Calculated properties

Crystal, Functional, Remark, DC dielectric constant
amorphous Si75H25 at 1.947 g/cm³, DFT-r2SCAN, a learned potential made the glass, 10.764